First-principles data

monoclinic C8H20Cl4Se2Sn (P21/c) by rVV10 → volume of the conventional unit cell 816.8 Å³, number of atoms in the cell 70
La2Au4ZnGaIn2 (C222) by SOGGA → unit-cell volume 433.2 Å³, number of formula units Z 2
CaCu5-type YNi5 by r2SCAN meta-GGA → unit cell volume 79.50 Å³, number of atoms in the cell 6
cubic Hg4Se3S (P-43m) by PET-MAD-S 1.6 (machine-learned potential) → unit cell volume 230.8 Å³, number of formula units Z 1
CaCoGe2O6 (C2/c) by r2SCAN meta-GGA → cell volume V (Z = 4) 476.0 Å³
rhombohedral CaBi2Te4 (R-3m) by r2SCAN meta-GGA → unit-cell volume (hexagonal axes, 21 atoms) 749.3 Å³
tetragonal ordered Ba0.8Ca0.2O (I4/m) by HSEsol+SOC → unit cell volume (20 atoms) 381.2 Å³
rhombohedral ordered Mg0.5Hg0.5O (R-3m) by HSE06 hybrid DFT → unit cell volume (hexagonal axes) 161.2 Å³, number of atoms in the cell 12